Calculated properties

SevenNet-l3i5 (machine-learned potential) predicts that Ga4InN4Sb (Cm, monoclinic) has a cell volume of 305.6 Å³ and a number of atoms in the cell of 20.